Na2O2 in P-62m was studied in r2SCAN+rVV10, where its density equals 2.71 g/cm³, its energy above competing phases equals -83 meV/atom and its cohesive energy equals 3.23 eV/atom. Experimentally, it has a density of 2.6 g/cm³ (hexagonal).
cubic perovskite TlMnCl3 in Pm-3m was studied in r2SCAN+U+rVV10, where its net moment equals 0.0 μB/atom.